First-principles data

According to r2SCAN meta-GGA, HfMoCu (space group P4/nmm) has an average interband ε₂ between 800 and 2500 nm of 23.

According to r2SCAN meta-GGA, Fe7ZnAl4 (space group P-3m1) has a formation energy from the elements of -0.15 eV atom⁻¹.

According to DFT (PBEsol), ScAl5N6 (space group P3m1) (under biaxial strain of +1.5% in the (0001) plane) has a volume per atom of 11.3 Å³ per atom.

According to rVV10, Ti2S2SeTe (space group P3m1) (remark: without LO-TO splitting) has a maximum zone-center phonon frequency (no LO-TO splitting) of 342 cm-1.